DFT results

crystal & symmetry & functional & result \\
\hline
CoSr$_2$N & I4/mcm & GGA-PBEsol & modulus of rigidity (G) 29 GPa; tensile modulus 75 GPa \\
Ru5AuAl6 & Immm & r²SCAN & modulus of rigidity (G) 120 GPa; tensile modulus 303 GPa; Poisson's ratio 0.26; D$_{calc}$ 8.83 g/cm3; bulk modulus 209 GPa; elastic anisotropy index Aᵁ 0.02 \\
BiRh & Cmcm & GGA-PBEsol & modulus of rigidity (G) 31 GPa; tensile modulus 86 GPa \\
Ga$_3$Cu$_2$NiZr$_2$Sc & Amm2 & r²SCAN & modulus of rigidity (G) 47.3 GPa; tensile modulus 127 GPa; Poisson's ratio 0.34; D$_{calc}$ 7.20 g/cm3; bulk modulus 131 GPa; elastic anisotropy index Aᵁ 7.0 \\
Al$_4$CoY$_2$Ge$_2$ & I4/mmm & r²SCAN & modulus of rigidity (G) 73.1 GPa; tensile modulus 176 GPa; Poisson's ratio 0.20; D$_{calc}$ 4.94 g/cm3; bulk modulus 98.6 GPa; elastic anisotropy index Aᵁ 0.11 \\
Be$_{38}$Pt$_9$HfLu$_2$Li$_4$ & Imm2 & r²SCAN & modulus of rigidity (G) 134 GPa; tensile modulus 309 GPa \\
Ba2ScInSe5 & Cmc21 & r2SCAN+rVV10 & modulus of rigidity (G) 23.9 GPa; tensile modulus 60.4 GPa; Poisson's ratio 0.26; D$_{calc}$ 5.33 g/cm3; bulk modulus 41.4 GPa; elastic anisotropy index Aᵁ 0.36 \\
MgCdZn2Te4 & I-42m & r2SCAN+rVV10 & modulus of rigidity (G) 17.7 GPa; tensile modulus 47.1 GPa; Poisson's ratio 0.33; D$_{calc}$ 5.22 g/cm3; bulk modulus 45.7 GPa; elastic anisotropy index Aᵁ 0.76 \\
ScAl3Mo4O12 & R-3 & r2SCAN+U & modulus of rigidity (G) 95 GPa; tensile modulus 248 GPa \\
Fe$_2$ThSiC & Cmcm & r²SCAN & modulus of rigidity (G) 90 GPa; tensile modulus 223 GPa \\
AgCuRb$_4$As$_2$ & C2/m & r2SCAN+rVV10 & modulus of rigidity (G) 9.3 GPa; tensile modulus 24.6 GPa; Poisson's ratio 0.32; D$_{calc}$ 4.43 g/cm3; bulk modulus 22.1 GPa; elastic anisotropy index Aᵁ 3.0 \\
FeCo$_9$O$_{20}$ & P$\bar{1}$ & r2SCAN+U+rVV10 & modulus of rigidity (G) 41.8 GPa; tensile modulus 106 GPa; Poisson's ratio 0.27; D$_{calc}$ 5.02 g/cm3; bulk modulus 47.1 GPa; elastic anisotropy index Aᵁ 11 \\
Na3In(PO4)2 & C2/m & r²SCAN & modulus of rigidity (G) 44.7 GPa; tensile modulus 113 GPa; Poisson's ratio 0.27; D$_{calc}$ 3.74 g/cm3; bulk modulus 80.4 GPa; elastic anisotropy index Aᵁ 0.60 \\
neodymium perchlorate & P6$_3$/m & r²SCAN & modulus of rigidity (G) 16.0 GPa; tensile modulus 40.9 GPa; Poisson's ratio 0.28; D$_{calc}$ 3.33 g/cm3; bulk modulus 26.9 GPa; elastic anisotropy index Aᵁ 1.4 \\
Al$_2$Ru$_3$Mn & Cmmm & r²SCAN & modulus of rigidity (G) 126 GPa; tensile modulus 317 GPa; Poisson's ratio 0.26; D$_{calc}$ 8.60 g/cm3; bulk modulus 216 GPa; elastic anisotropy index Aᵁ 0.15 \\
Ag$_2$BaS$_2$ & I4$_1$/amd & r2SCAN+rVV10 & modulus of rigidity (G) 14.3 GPa; tensile modulus 38.5 GPa; Poisson's ratio 0.35; D$_{calc}$ 5.30 g/cm3; bulk modulus 39.5 GPa; elastic anisotropy index Aᵁ 2.8 \\